Simulation summary

crystal & symmetry & method & remark & result & experiment \\
\hline
Dy₂UC₃ & No. 12 & DFT (r2SCAN) & - & mass density 10.38 g/cc; signed distance to the hull of all other phases (positive above) -12 meV per atom; N(E$_F$) 0.06 per eV per atom & - \\
MoOF3 & P21/c & DFT (r2SCAN) & - & mass density 3.95 g/cc; signed distance to the hull of all other phases (positive above) 44 meV per atom; cohesive energy 4.76 eV atom⁻¹ & - \\
SrAgAs & F$\bar{4}$3m & DFT (PBEsol) & - & mass density 5.97 g/cc; signed distance to the hull of all other phases (positive above) 255 meV per atom; N(E$_F$) 0.00 per eV per atom & - \\
ordered Mg$_{1.5}$Hg$_{0.5}$SCl$_2$ & C2/m & DFT (r2SCAN) & - & mass density 3.11 g/cc; signed distance to the hull of all other phases (positive above) 16 meV per atom; cohesive energy 3.34 eV atom⁻¹ & - \\
L10 MnIr & P4/mmm & DFT (r2SCAN) & - & mass density 15.14 g/cc; signed distance to the hull of all other phases (positive above) -132 meV per atom; cohesive energy 5.65 eV atom⁻¹; N(E$_F$) 0.47 per eV per atom & - \\
Nb$_5$V & C2/m & DFT (r2SCAN) & - & mass density 8.17 g/cc & - \\
PdTe4 & C2/c & r²SCAN+rVV10 & - & mass density 6.71 g/cc; signed distance to the hull of all other phases (positive above) 163 meV per atom; cohesive energy 2.94 eV atom⁻¹; N(E$_F$) 0.58 per eV per atom & - \\
La4AsO2 & I4/mmm & r²SCAN+rVV10 & - & mass density 6.76 g/cc; signed distance to the hull of all other phases (positive above) 165 meV per atom; cohesive energy 5.82 eV atom⁻¹; N(E$_F$) 0.50 per eV per atom & - \\
Li$_4$CaO & I4/mmm & DFT (r2SCAN) & - & mass density 1.25 g/cc; signed distance to the hull of all other phases (positive above) 28 meV per atom; cohesive energy 2.92 eV atom⁻¹; N(E$_F$) 0.33 per eV per atom & - \\
hexagonal Mg$_3$BN$_3$ & - & DFT (r2SCAN) & - & mass density 2.41 g/cc; signed distance to the hull of all other phases (positive above) 16 meV per atom; cohesive energy 4.71 eV atom⁻¹ & density 2.4 g/cm³ (hexagonal, Mg3BN3(I), low-pressure phase, calculated from lattice parameters) \\
GdCu$_6$O$_8$I & Fm$\bar{3}$m & r²SCAN+U & - & mass density 6.56 g/cc; signed distance to the hull of all other phases (positive above) 44 meV per atom; N(E$_F$) 0.21 per eV per atom & - \\
amorphous Ge20Te45S35 & - & r²SCAN+rVV10 & a learned potential made the glass; the alloy has partly unmixed & ρ 4.35 g/cc & - \\
Cr$_4$B & P6$_3$mc & DFT (r2SCAN) & - & mass density 6.34 g/cc; signed distance to the hull of all other phases (positive above) 328 meV per atom; cohesive energy 3.87 eV atom⁻¹ & Cr4B (Fddd): density 6.2 g/cm³ \\
NaLuO$_2$ & R$\bar{3}$m & DFT (r2SCAN) & - & mass density 7.31 g/cc; signed distance to the hull of all other phases (positive above) -141 meV per atom; cohesive energy 5.83 eV atom⁻¹ & - \\
AgCuAl & Ama2 & DFT (r2SCAN) & - & mass density 7.640 g/cc; mean NN distance 2.595 Å; a 4.393 Å; lattice parameter b 4.565 Å; unit-cell parameter c 8.602 Å; average nearest-neighbor distance at the 12-coordinate Ag site 2.769 Å & - \\
TaNiAs & Pnma & DFT (r2SCAN) & - & mass density 12.41 g/cc; signed distance to the hull of all other phases (positive above) 36 meV per atom; cohesive energy 5.61 eV atom⁻¹; N(E$_F$) 0.12 per eV per atom & - \\
amorphous Ge$_{25}$Sb$_{35}$Se$_{40}$ (at.%) & - & r²SCAN+rVV10 & a learned potential made the glass & ρ 5.258 g/cc; elastic modulus (E) 28.419 GPa; CN_avg 2.920; average bond distance 2.615 Å; formation energy relative to the pure elements -0.063 eV atom⁻¹ & - \\
Sr$_6$In$_5$Sn & Cmmm & DFT (r2SCAN) & - & mass density 5.06 g/cc & - \\
Zr3C & P3m1 & DFT (r2SCAN) & - & mass density 6.26 g/cc; cohesive energy 6.70 eV atom⁻¹; N(E$_F$) 0.54 per eV per atom & - \\
Cu2CdPbS3Te & Cm & DFT (PBEsol) & - & mass density 5.929 g/cc; mean NN distance 2.380 Å; a 8.063 Å; lattice parameter b 8.154 Å; unit-cell parameter c 6.990 Å; lattice parameter β (conventional cell) 125.2 ° & - \\
Ti$_3$MoC$_3$ & Cmcm & r²SCAN+rVV10 & - & mass density 5.84 g/cc; signed distance to the hull of all other phases (positive above) 84 meV per atom; cohesive energy 7.04 eV atom⁻¹; N(E$_F$) 0.28 per eV per atom & - \\
Nd$_2$Ti$_2$O$_5$Se$_2$ & I4/mmm & r²SCAN+rVV10 & - & mass density 5.74 g/cc; signed distance to the hull of all other phases (positive above) 12 meV per atom & - \\
HgInPSe & R3m & DFT (r2SCAN) & - & mass density 6.449 g/cc; mean NN distance 2.536 Å; average nearest-neighbor distance around P (CN = 4) 2.541 Å & - \\
Y$_2$Pd$_4$CuSb$_3$ & P$\bar{4}$m2 & DFT (r2SCAN) & - & mass density 8.36 g/cc & - \\
Zr$_8$C$_3$O$_2$ & C2/m & DFT (r2SCAN) & - & mass density 6.61 g/cc; signed distance to the hull of all other phases (positive above) 75 meV per atom; cohesive energy 7.04 eV atom⁻¹; N(E$_F$) 0.50 per eV per atom & - \\
GeSbBr$_8$ & P$\bar{1}$ & r²SCAN+rVV10 & - & mass density 4.06 g/cc; signed distance to the hull of all other phases (positive above) 11 meV per atom; cohesive energy 2.46 eV atom⁻¹ & - \\
Mg$_2$ZnSeS$_2$ & Cmc2$_1$ & r²SCAN+rVV10 & - & mass density 3.16 g/cc; signed distance to the hull of all other phases (positive above) 53 meV per atom; cohesive energy 3.71 eV atom⁻¹ & - \\
ZnNi$_3$S$_4$ & Cmc2$_1$ & r²SCAN+rVV10 & - & mass density 5.06 g/cc; signed distance to the hull of all other phases (positive above) 75 meV per atom; cohesive energy 4.14 eV atom⁻¹ & - \\
ZnMoPt6 & P4/mmm & DFT (r2SCAN) & - & mass density 18.43 g/cc; mean NN distance 2.751 Å; a 3.923 Å; unit-cell parameter c 7.799 Å; average nearest-neighbor distance at the 12-coordinate Zn site 2.783 Å & - \\
CuGaO(AsO$_4$) & Pnma & r²SCAN+U & - & mass density 5.20 g/cc & - \\
Ni$_2$MoO$_6$ & P1 & r²SCAN+U & - & mass density 4.52 g/cc; signed distance to the hull of all other phases (positive above) 45 meV per atom & - \\
MgO & F$\bar{4}$3m & DFT (r2SCAN) & - & mass density 2.815 g/cc; mean NN distance 1.976 Å; a 4.564 Å; smallest separation between any magnesium atom and another atom 1.976 Å & MgO (Fm-3m): density 3.5 g/cm³ (pore-free) \\